DFT results

Q: What does r2SCAN give for Rb2IrCl2F4 [C2/m]?
A: The ⟨q_Bader⟩(Rb) is 0.90 e, the ⟨q_Bader⟩(Ir) is 1.90 e, the ⟨q_Bader⟩(Cl) is -0.55 e and the ⟨q_Bader⟩(F) is -0.65 e.

Q: What does r2SCAN give for BaLaCuS₃ [No. 62]?
A: The ⟨q_Bader⟩(Ba) is 1.45 e, the ⟨q_Bader⟩(La) is 1.92 e, the ⟨q_Bader⟩(Cu) is 0.43 e and the ⟨q_Bader⟩(S) is -1.27 e.

Task: estimate the r2SCAN result for LiLuCu₂As₂ [No. 164].
Answer: ⟨q_Bader⟩(Li) 0.86 e, ⟨q_Bader⟩(Lu) 1.76 e, ⟨q_Bader⟩(Cu) -0.01 e and ⟨q_Bader⟩(As) -1.30 e

Q: What does r2SCAN give for Sr₄MgTi₃O₁₂ [No. 229]?
A: The ⟨q_Bader⟩(Sr) is 1.64 e, the ⟨q_Bader⟩(Mg) is 1.75 e, the ⟨q_Bader⟩(Ti) is 2.33 e and the ⟨q_Bader⟩(O) is -1.27 e.

Task: estimate the r2SCAN result for Sc6NiCu [I4/mmm].
Answer: ⟨q_Bader⟩(Sc) 0.68 e, ⟨q_Bader⟩(Ni) -2.15 e and ⟨q_Bader⟩(Cu) -1.92 e

Q: What does r²SCAN+rVV10 give for peretaite (CaSb₄O₄(SO₄)₂(OH)₂·2H₂O)?
A: The ⟨q_Bader⟩(Ca) is 1.67 e, the ⟨q_Bader⟩(Sb) is 2.02 e, the ⟨q_Bader⟩(H) is 0.65 e, the ⟨q_Bader⟩(S) is 4.06 e and the ⟨q_Bader⟩(O) is -1.36 e.

Task: estimate the r²SCAN+rVV10 result for Sn₂TeBr₂ [No. 166].
Answer: ⟨q_Bader⟩(Sn) 0.96 e, ⟨q_Bader⟩(Te) -0.77 e and ⟨q_Bader⟩(Br) -0.58 e

Q: What does r2SCAN give for BaSr₄Ca [No. 123]?
A: The ⟨q_Bader⟩(Ba) is 0.40 e, the ⟨q_Bader⟩(Sr) is 0.20 e and the ⟨q_Bader⟩(Ca) is -1.21 e.

Task: estimate the r2SCAN result for Sc₃Co₂Ag [No. 123].
Answer: ⟨q_Bader⟩(Sc) 1.44 e, ⟨q_Bader⟩(Co) -1.57 e and ⟨q_Bader⟩(Ag) -1.19 e

Task: estimate the r2SCAN result for Nb₄InB₂S [No. 187].
Answer: ⟨q_Bader⟩(Nb) 1.26 e, ⟨q_Bader⟩(In) -0.53 e, ⟨q_Bader⟩(B) -1.64 e and ⟨q_Bader⟩(S) -1.24 e

Q: What does r2SCAN give for ZrNb₂Al₅ [No. 139]?
A: The ⟨q_Bader⟩(Zr) is 0.81 e, the ⟨q_Bader⟩(Nb) is 0.04 e and the ⟨q_Bader⟩(Al) is -0.18 e.

Q: What does r2SCAN give for VMoAl [Cmcm]?
A: The ⟨q_Bader⟩(V) is 0.56 e, the ⟨q_Bader⟩(Mo) is -1.04 e and the ⟨q_Bader⟩(Al) is 0.49 e.

Task: estimate the r2SCAN result for La₆YMg₅ [No. 65].
Answer: ⟨q_Bader⟩(La) 0.54 e, ⟨q_Bader⟩(Y) -0.39 e and ⟨q_Bader⟩(Mg) -0.58 e

Task: estimate the r2SCAN result for MgZn₂MnS₄ [No. 121].
Answer: ⟨q_Bader⟩(Mg) 1.67 e, ⟨q_Bader⟩(Zn) 0.97 e, ⟨q_Bader⟩(Mn) 1.22 e and ⟨q_Bader⟩(S) -1.21 e

Q: What does r²SCAN+U+rVV10 give for CsKMn₂Br₆ [No. 15]?
A: The ⟨q_Bader⟩(Cs) is 0.86 e, the ⟨q_Bader⟩(K) is 0.84 e, the ⟨q_Bader⟩(Mn) is 1.32 e and the ⟨q_Bader⟩(Br) is -0.72 e.

Task: estimate the r2SCAN result for Sr₂CaNi₉ [No. 166].
Answer: ⟨q_Bader⟩(Sr) 1.18 e, ⟨q_Bader⟩(Ca) 1.36 e and ⟨q_Bader⟩(Ni) -0.41 e

Task: estimate the r2SCAN result for Ba₃Pd₄Al₄ [No. 71].
Answer: ⟨q_Bader⟩(Ba) 1.15 e, ⟨q_Bader⟩(Pd) -1.67 e and ⟨q_Bader⟩(Al) 0.80 e

Task: estimate the r2SCAN result for HfNiRh2 [P4/mmm].
Answer: ⟨q_Bader⟩(Hf) 1.74 e, ⟨q_Bader⟩(Ni) -0.21 e and ⟨q_Bader⟩(Rh) -0.76 e

Q: What does r2SCAN give for CaRh₃Sn₂ [No. 183]?
A: The ⟨q_Bader⟩(Ca) is 1.41 e, the ⟨q_Bader⟩(Rh) is -0.77 e and the ⟨q_Bader⟩(Sn) is 0.46 e.

Q: What does r²SCAN+rVV10 give for UPo3 [P21/m]?
A: The ⟨q_Bader⟩(U) is 1.60 e and the ⟨q_Bader⟩(Po) is -0.53 e.

Q: What does r2SCAN give for La₃Pd₄Cu₂ [No. 12]?
A: The ⟨q_Bader⟩(La) is 1.58 e, the ⟨q_Bader⟩(Pd) is -0.99 e and the ⟨q_Bader⟩(Cu) is -0.39 e.

Q: What does r2SCAN give for Ir2AuSi4 [R-3m]?
A: The ⟨q_Bader⟩(Ir) is -2.04 e, the ⟨q_Bader⟩(Au) is -0.48 e and the ⟨q_Bader⟩(Si) is 1.14 e.

Task: estimate the r²SCAN+rVV10 result for ScTeCl [Pmmn].
Answer: ⟨q_Bader⟩(Sc) 1.80 e, ⟨q_Bader⟩(Te) -1.07 e and ⟨q_Bader⟩(Cl) -0.72 e

Q: What does r2SCAN give for TiNbPd2 [P4/mmm]?
A: The ⟨q_Bader⟩(Ti) is 1.24 e, the ⟨q_Bader⟩(Nb) is 0.79 e and the ⟨q_Bader⟩(Pd) is -1.02 e.